Ta₆S (001)/dicalcium silicate (100)
functional: r²SCAN+rVV10
remark: this method failed a lab check: work of separation
interfacial work of separation: 1.48 J/m²

Ba₂ZnAs₂ (010)/scandium niobate (111̄)
functional: r²SCAN+rVV10
interfacial work of separation: 0.74 J/m²
shortest interatomic distance across the interface: 2.62 Å
dipole potential step across the interface: -1.54 eV

nickel (100)/tin monoxide (001)
functional: r²SCAN+rVV10
remark: this method failed a lab check: work of separation
interfacial work of separation: 1.92 J/m²

strontium sulfide (100)/sodium bromide (100)
functional: r²SCAN+rVV10
interfacial work of separation: 0.702 J/m²
shortest interatomic distance across the interface: 2.89 Å
dipole potential step across the interface: -0.356 eV

vanadium aluminum carbide (0001)/LaRh₂ (111)
functional: r²SCAN+rVV10
interfacial work of separation: 3.10 J/m²
shortest interatomic distance across the interface: 2.33 Å
Φ(V₂AlC) − Φ(LaRh₂): 1.72 eV

P21 HfZrO4(001) [ferroelectric hafnia (100)] on Fm-3m BaSe(100)
functional: r²SCAN+rVV10
interfacial work of separation: 0.882 J/m²
shortest interatomic distance across the interface: 2.59 Å
dipole potential step across the interface: 1.82 eV

Pnma ScAlO3(100) on P3121 AlAsO4(01-12)
functional: r²SCAN+rVV10
interfacial work of separation: 1.89 J/m²
shortest interatomic distance across the interface: 1.84 Å
dipole potential step across the interface: -3.17 eV

TiAl(101) on PdCoO2(01−11) (delafossite structure)
functional: r²SCAN+rVV10
remark: this method failed its lab check
interfacial work of separation: 3.99 J/m²
adhesion work (no more than twice the surface energy of the metal): 3.99 J/m²
contact angle: 18 °

α-W (110)/niobium diselenide (0001)
functional: r²SCAN+rVV10
interfacial work of separation: 2.10 J/m²
shortest interatomic distance across the interface: 2.55 Å
Φ(W) − Φ(NbSe₂): -0.793 eV

Cu₃AsS₄ (110)/silicon diselenide (100)
functional: r²SCAN+rVV10
interfacial work of separation: 0.32 J/m²
shortest interatomic distance across the interface: 2.57 Å
dipole potential step across the interface: 0.41 eV

TiRu (100)/tungsten monoboride (001)
functional: r²SCAN+rVV10
interfacial work of separation: 5.31 J/m²
shortest interatomic distance across the interface: 2.26 Å
Φ(TiRu) − Φ(WB): -0.60 eV

P3121 Te(10-10) on R-3m GaGeTe(0001)
functional: r²SCAN+rVV10
interfacial work of separation: 0.25 J/m²
shortest interatomic distance across the interface: 3.66 Å
dipole potential step across the interface: 0.07 eV

gold(I) iodide (001)/V₂MoO₈ (010)
functional: r²SCAN+rVV10
interfacial work of separation: 0.27 J/m²
shortest interatomic distance across the interface: 2.95 Å

yttrium dihydride (111)/copper (100), lattice match 4
functional: r²SCAN+rVV10
interfacial work of separation: 2.04 J/m²
shortest interatomic distance across the interface: 1.71 Å
Φ(YH₂) − Φ(Cu): -1.69 eV

indium fluoride (011̄2)/hexagonal molybdenum disulfide (0001)
functional: r²SCAN+rVV10
interfacial work of separation: 0.293 J/m²
shortest interatomic distance across the interface: 2.86 Å
dipole potential step across the interface: 0.225 eV

gold (111)/molybdenum monocarbide (101̄1), lattice match 2
functional: r²SCAN+rVV10
interfacial work of separation: 3.11 J/m²
shortest interatomic distance across the interface: 2.29 Å
Φ(Au) − Φ(MoC): 1.24 eV

R3m GeTe(11-20) on I4/mmm Bi2O2Se(103)
functional: r²SCAN+rVV10
interfacial work of separation: 0.56 J/m²
shortest interatomic distance across the interface: 1.92 Å

tin (100)/rock salt-structured strontium oxide (001)
functional: r²SCAN+rVV10
remark: this method failed a lab check: a work of adhesion's change between two substrates
interfacial work of separation: 0.670 J/m²
adhesion work (no more than twice the surface energy of the metal): 0.672 J/m²
contact angle: 82.5 °

R-3 In6WO12(0001) on Cmce KO(111)
functional: r²SCAN+rVV10
interfacial work of separation: 0.48 J/m²
shortest interatomic distance across the interface: 2.64 Å
dipole potential step across the interface: 2.11 eV

niobium pentoxide (100)/GST124 (0001)
functional: r²SCAN+rVV10
interfacial work of separation: 0.30 J/m²
shortest interatomic distance across the interface: 3.12 Å
dipole potential step across the interface: 0.29 eV

Ta₄AlC₃ (0001)/gallium phosphide (110)
functional: r²SCAN+rVV10
remark: this method failed a lab check: work of separation
interfacial work of separation: 3.01 J/m²

LuMg (100)/Sr₃Ti₂O₇ (001)
functional: r²SCAN+rVV10
remark: this method failed a lab check: work of separation
interfacial work of separation: 1.77 J/m²

copper (001)/scheelite-structured lead tungstate (001)
functional: r²SCAN+rVV10
remark: this method failed a lab check: a work of adhesion's change between two substrates
interfacial work of separation: 0.88 J/m²
adhesion work (no more than twice the surface energy of the metal): 0.88 J/m²
contact angle: 124 °

Fm-3m Pd(100) on Pm-3m MgAu(110), fit 3
functional: r²SCAN+rVV10
interfacial work of separation: 3.51 J/m²
shortest interatomic distance across the interface: 2.59 Å
Φ(Pd) − Φ(MgAu): 1.01 eV

diplatinum silicide (101)/platinum(II) sulfide (100)
functional: r²SCAN+rVV10
remark: this method failed a lab check: work of separation
interfacial work of separation: 1.84 J/m²

LaRu₂ (100)/Ba₂HfS₄ (001)
functional: r²SCAN+rVV10
remark: this method failed a lab check: work of separation
interfacial work of separation: 1.31 J/m²

scandium nitride (100)/AlGaN₂ (010) [wurtzite (10-10)]
functional: r²SCAN+rVV10
interfacial work of separation: 1.22 J/m²
shortest interatomic distance across the interface: 2.13 Å
dipole potential step across the interface: -1.16 eV

AlWO₄ (201̄)/zinc silicon arsenide (101)
functional: r²SCAN+rVV10
interfacial work of separation: 0.565 J/m²
shortest interatomic distance across the interface: 2.02 Å
dipole potential step across the interface: 0.797 eV

Pm-3m BaSnO3(100) on Fm-3m LaP(100)
functional: r²SCAN+rVV10
interfacial work of separation: 2.92 J/m²
shortest interatomic distance across the interface: 2.48 Å
dipole potential step across the interface: 0.14 eV

Zn(0001) on LiNbO3(11−20) (lithium niobate structure)
functional: r²SCAN+rVV10
remark: this method failed a lab check: a work of adhesion's change between two substrates
interfacial work of separation: 0.51 J/m²
adhesion work (no more than twice the surface energy of the metal): 0.51 J/m²
contact angle: 97 °

nickel subsulfide (101̄1)/PdCoO₂ (011̄5)
functional: r²SCAN+rVV10
interfacial work of separation: 1.78 J/m²
shortest interatomic distance across the interface: 2.12 Å
Φ(Ni₃S₂) − Φ(PdCoO₂): 0.392 eV

tetragonal germanium dioxide (110)/Ag₂GeS₃ (010)
functional: r²SCAN+rVV10
interfacial work of separation: 0.89 J/m²
shortest interatomic distance across the interface: 1.86 Å
dipole potential step across the interface: 0.64 eV